First-principles data

crystal & space group & system & functional & result \\
\hline
CV2 & P-3m1 & - & mBEEF & near-Fermi-level density of states (DOS, window half-width ≈ 0.4 eV) 0.530 states/eV per atom \\
ZrNbMn2 & Fm-3m, cubic & W_Nb, 1 in 8 & r2SCAN meta-GGA & near-Fermi-level density of states (DOS, window half-width ≈ 0.4 eV) 0.688 states/eV per atom; spin polarisation in the vicinity of the Fermi level -44.70 %; largest on-site spin moment 0.532 μB \\